Simulation summary

Formula, Symmetry, System, Method, Remark, Result
Cr2Ru3Ir3, Fmmm, -, PBEsol+SOC, -, computed band-gap energy 0.00 eV
Ni2PdZn8, C2/m, -, DFT-r2SCAN, -, bare plasma frequency ωpl 6.04 eV; rms band velocity at the Fermi level 8.49 ×10⁵ m/s; ρ0λ product 11.9 ×10⁻¹⁶ Ω m²; minimum plasma energy ħω_p 5.25 eV; largest principal value of ωp 6.79 eV; best-axis ρλ 9.85 ×10⁻¹⁶ Ω m²
Cd2MgSe2Te, Imm2, -, DFT-PBEsol, -, E_f -0.67 eV atom⁻¹
(001) Cd4SiSe6 surface, Cc, -, r2SCAN+rVV10, may be polar, E_surf 0.49 J m-2
ZnSiF6 (zinc silicofluoride), P-31c, -, r2SCAN shifted to the HSE06 gap, -, refractive index extrapolated to infinite wavelength 1.43; high-frequency dielectric constant ε∞ 2.04; 589 nm refractive index 1.43; Δn (long-wavelength limit) 0.004; birefringence at 589 nm 0.004; Abbe number 130
ScAgSn, P-62m, -, DFT-r2SCAN, -, absorption cross section per unit volume of a small sphere in water from 400 to 700 nm 13 μm²/μm³; absorption cross section per unit volume of a small sphere in water from 700 to 1350 nm 4.2 μm²/μm³
ZnNpO4, Cmmm, -, r2SCAN+U, -, dNN(Np–O) 1.91 Å; dNN(Zn–O) 1.96 Å
RbP15, P-1, -, r2SCAN+rVV10, -, formation energy relative to the convex hull 0.0 meV/atom; E_coh 3.50 eV atom⁻¹; density 2.41 g/cm³
PdAlTe2, R3m, -, r2SCAN+rVV10, -, position of the reflectivity dip 570 nm; dip reflectivity R_dip 21 %
In2SbTe, P4/mmm, -, r2SCAN+rVV10, -, Fermi-level density of states g(EF) in the presence of SOC 0.31 per eV per atom
K2AgP, Cmcm, -, Boltzmann equation in r2SCAN, -, "wave-like tunneling fraction of the lattice thermal conductivity at room temperature from the Boltzmann transport equation with r2SCAN 7.46 %; κL anisotropy (max/min) at room temperature from the r²SCAN phonon BTE 1.40; lattice thermal conductivity along the least conductive direction at room temperature (BTE, r2SCAN) 1.46 W/m·K; r2SCAN BTE mode-averaged phonon linewidth normalized by frequency at room temperature 2.95 %; Tr(κL)/3 (r2SCAN, T = 300 K) 1.69 W/m·K"
Sr5CaAg4Zn2, C2/m, -, AM05, -, density of states within about 0.4 eV of the Fermi energy 0.752 states/eV per atom
NaCu2HfCl8, P-1, -, r2SCAN+U+rVV10, -, sodium electric field gradient (Vzz) -0.35 ×10²¹ V/m²; electric field gradient asymmetry η at the sodium nucleus 0.07; magnitude of the Na quadrupole coupling constant 0.880 MHz; Na NQR frequency ν_NQR (highest line) 0.440 MHz; copper electric field gradient (Vzz) -6.01 ×10²¹ V/m²; electric field gradient asymmetry η at the copper nucleus 0.05
SnHfBr6, C2/m, -, HSE06+D3, -, bulk modulus B0 14 GPa
Ge(110) contacted by Zn, -, -, DFT-r2SCAN, -, specific interface energy γi 0.73 J m-2
Cu2CdSiSe4, Pmn21, -, r2SCAN + spin-orbit coupling, "The undoped crystal's own electrons and holes change the coefficient by 10 μV/K or more up to 10¹⁸ per cm³ at 900 K, and the second set's often at heavier doping and lower temperature too. Those values hang on the gap, and on giving electrons and holes the same relaxation time. r2SCAN usually makes a gap too narrow. HSE06 gives these bands a gap of 1.53 eV", Seebeck coefficient S of the undoped material at 600 K -518 uV/K; Seebeck coefficient S of the undoped material at 900 K -356 uV/K
C29H33BNO2P, P1, -, r2SCAN+rVV10, -, bulk modulus B0 11 GPa
BaCaS2, R-3m, "+1.6% biaxial strain in the (0001) plane, other dimensions held", DFT-HSE06, -, computed lowest direct band-gap energy E_dir 3.599 eV; strain-induced change in total energy 4.962 meV/atom; ⟨σ∥⟩ (tension positive) 1.733 GPa
CaMgSb2, Pmmn, "neutral H interstitial defect (H_{i}), vs. pure elements, 32 atoms/cell", DFT-HSE06, doubtful: it includes the strain energy of another functional's geometry, formation energy E_f 0.82 eV
vertical HfNI/In2Se3-tet heterostructure of monolayers, -, -, r2SCAN+rVV10 with HSE06 band edges, this method failed a lab check: barrier for holes, valence-band edge of the bottom layer above that of the top layer -0.248 eV
SmNbO4, C2/c, -, DFT-r2SCAN, -, highest LO frequency of the IR-active modes 839 cm-1
Al2BP3, Imm2, "biaxial ε∥ = +0.75%, (001) plane", DFT (LDA), -, V/N 17.0 Å³/atom
non-crystalline Se0.52Ge0.26As0.17Ga0.05, -, -, r2SCAN+rVV10, a learned potential made the glass, density 4.535 g/cm³; E-modulus 24.911 GPa; ⟨CN⟩ 2.847; average bond length 2.423 Å; ΔEf -0.173 eV atom⁻¹
KBiZr2O6, P4mm, -, DFT-HSE06, -, computed lowest direct band-gap energy E_dir 4.558 eV
NaZnInCl6, P-31c, -, r2SCAN+rVV10, -, dNN(Zn–Cl) 2.46 Å; dNN(In–Cl) 2.52 Å; dNN(Na–Cl) 2.79 Å
Fe2MnGe, Fm-3m, -, DFT-r2SCAN, -, E_f 0.01 eV atom⁻¹
YScAuZn, F-43m, -, DFT-r2SCAN, -, bare plasma frequency ωpl 4.79 eV; rms band velocity at the Fermi level 5.37 ×10⁵ m/s; ρ0λ product 12.0 ×10⁻¹⁶ Ω m²
Gd5Lu3O12, I2_12_12_1, -, r2SCAN and HSE06, -, maximum TSM electromechanical coupling k² 0.0 %; largest effective transverse piezoelectric coefficient of a clamped film 0.03 C m⁻²; max. energy harvesting FoM 0.01 GPa
BaAgAu2, R-3m, -, DFT-r2SCAN, -, lightness (L*) 77; CIELAB red-green coordinate a* 3; CIE 1976 b* coordinate 13; C* 13
tetragonal MoO2(001)/cubic Na3OCl(100), -, -, r2SCAN+rVV10, this method failed a lab check: work of separation, work per unit area to separate the interface into two free surfaces 1.69 J m-2
ScRh2PtB, P4/mmm, -, DFT-r2SCAN, -, bare plasma frequency ωpl 1.17 eV; rms band velocity at the Fermi level 4.30 ×10⁵ m/s; ρ0λ product 164 ×10⁻¹⁶ Ω m²; minimum plasma energy ħω_p 0.93 eV; largest principal value of ωp 1.28 eV; best-axis ρλ 133 ×10⁻¹⁶ Ω m²
Ba3PdPt, C2/m, -, DFT-r2SCAN, -, bare plasma frequency ωpl 1.91 eV; rms band velocity at the Fermi level 3.34 ×10⁵ m/s; ρ0λ product 48.7 ×10⁻¹⁶ Ω m²; minimum plasma energy ħω_p 1.59 eV; largest principal value of ωp 2.07 eV; best-axis ρλ 40.8 ×10⁻¹⁶ Ω m²